Simulation summary

## GdIn [#123]
DFT-r2SCAN results
unit cell volume (Z = 1): 53.80 Å³

## LiPd2F5 [#11]
DFT-r2SCAN results
volume of the conventional unit cell: 230.9 Å³
number of formula units Z: 2

## NiFe [C2/m]
DFT-PBE results
cell volume V (8 atoms): 90.75 Å³

## LaNiO2 [P4/mmm]
DFT-r2SCAN results
unit cell volume (Z = 1): 52.56 Å³
volume per atom: 13.14 Å³

## Th3ScSn3Bi [#160]
DFT-r2SCAN results
unit cell volume (hexagonal axes): 759.6 Å³
number of formula units Z: 3
volume per atom: 31.65 Å³

## CsTaO2(OH)2 [#40]
DFT-r2SCAN results
volume of the unit cell (32 atoms): 392.3 Å³
volume per atom: 12.26 Å³

## Sn3ZnO4 [#25]
DFT (LDA) results
unit cell volume: 133.2 Å³
number of atoms in the cell: 8
volume per atom: 16.65 Å³

## PbZn2PBi [#99]
SCAN results
cell volume V (Z = 1): 126.2 Å³